Computed values

Within r2SCAN with spin–orbit coupling, InBi₃Ag₄S₈ (R-3m, rhombohedral) (remark: The undoped crystal's own electrons and holes change the coefficient by 10 μV/K or more up to 10²⁰ per cm³ at 300 K, up to 10²¹ at 600 K and up to 10²¹ at 900 K, and the second set's often at heavier doping and lower temperature too. Those values hang on the overlap, and on giving electrons and holes the same relaxation time. r2SCAN can close a real gap. HSE06 gives these bands a gap of 0.06 eV) is found to have a n_i(300 K) of 7e+19 cm⁻³, a n_i(600 K) of 9e+19 cm⁻³ and a n_i(900 K) of 1.2e+20 cm⁻³.